Simulation summary

formula, symmetry, method, result
MgCu₂Si₂, "I4/mmm, no. 139", r2SCAN, unit cell volume (Z = 2) 148.8 Å³; volume per atom 14.88 Å³
CoNiO₃, "R3̄, no. 148", r2SCAN, "cell volume (hexagonal axes, 30 atoms) 261.9 Å³; volume per atom 8.731 Å³"
KTeF₅ (potassium pentafluorotellurate), "Cm, no. 8", r²SCAN+rVV10, cell volume V (Z = 2) 222.9 Å³
ordered CuIn₀.₅Ga₀.₅O₂, "R3̄m, no. 166", CAM-B3LYP, unit cell volume (hexagonal axes) 594.4 Å³; number of atoms in the cell 48
Li₄(PO₄)F, "Cc, no. 9", r2SCAN, unit-cell volume (40 atoms) 384.8 Å³
Ti₂Co, "Cmcm, no. 63", r2SCAN, cell volume (12 atoms) 174.0 Å³
CsAuSe₃, "C2/c, no. 15", r2SCAN, conventional cell volume (20 atoms) 659.3 Å³
YRh₂, "Fd3̄m, no. 227", PET-OMAD-S (machine-learned potential), unit-cell volume (Z = 8) 411.6 Å³
HfTaCoNi, "Amm2, no. 38", r2SCAN, unit cell volume (8 atoms) 119.5 Å³
NiCu5, P2/m, SevenNet-0 (machine-learned potential), volume of the conventional unit cell (Z = 1) 69.28 Å³
InGeO₃, "P3̄1m, no. 162", r²SCAN+D3(BJ)-ATM, cell volume V 144.9 Å³; number of formula units Z 2
TaNb₂Pd₆Al₃, "Cmmm, no. 65", r2SCAN, cell volume V 362.0 Å³; number of formula units Z 2